First-principles data

RhPtAl2 [Fm-3m] by MACE-MPA-0 (machine-learned potential) => unit cell volume 224.0 Å³, number of formula units Z 4
MgInCl3 [P6_3/mmc, no. 194] by r2SCAN+rVV10 => unit cell volume (Z = 2) 248.6 Å³